DFT results

| crystal | symmetry | theory | V spin magnetic moment m$_{s}$ [μB] |
|---|---|---|---|
| NaV$_{2}$O$_{4}$ | C2/c, No. 15 | r²SCAN+D3 | 1.15 |